First-principles data

## PtP2S6 (space group C2), substitutional Cl on the S site (Cl_S), multiplicity 4, Wyckoff letter c, fractional position 0.24, -0.0, 0.76
DD-RSH-CAM results
charge-state transition level (1+/0) referenced to the VBM: 0.61 eV
donor ionization energy (1+/0): 1.48 eV
acceptor ionization energy (0/1-): 1.78 eV
charge-state transition level (0/1-) under the CBM: 0.31 eV

## HgZn2Se3 (space group I-4m2)
r²SCAN+rVV10 results
shear elastic modulus: 22 GPa
E-modulus: 58 GPa

## Li3DyHo2Te6 (space group C2/m)
r²SCAN+rVV10 shifted to the HSE06 gap results
remark: 4f levels left out
theoretical absorption onset energy minus bandgap: 1.29 eV
threshold energy for direct absorption of 10 per micrometer: 2.92 eV
direct absorption coefficient at 589 nm: 0.00 per μm
ideal solar cell efficiency for a 0.5 μm thick absorber with direct absorption only: 3.2 %

## Na2BaMn(PO4)2 (space group P-3m1)
r²SCAN+U results
EFG Vzz (P): -1.85 ×10²¹ V/m²
P quadrupolar asymmetry parameter ηQ: 0.00

## SrScSb (space group P4/nmm)
PET-OMAD-S (machine-learned potential) results
minimum optical phonon frequency ω_min at the Γ point (imaginary modes negative): 77.64 cm⁻¹

## film of Fe(110) on tetragonal zirconia-type ZrO2(001)
r²SCAN+rVV10 with HSE06 band edges results
Schottky barrier to the conduction band: 1.24 eV

## TiPtTe4 (space group P2/m)
r²SCAN+rVV10 results
N(E) within ~0.2 eV of EF: 0.522 states/eV per atom

## Au4Zn2Al (space group I4/mmm), +1.6% biaxial strain in the (001) plane
GGA-PBEsol results
N(E) within ~0.2 eV of EF: 0.293 states/eV per atom
mean in-plane normal stress in the tension-positive convention: 0.683 GPa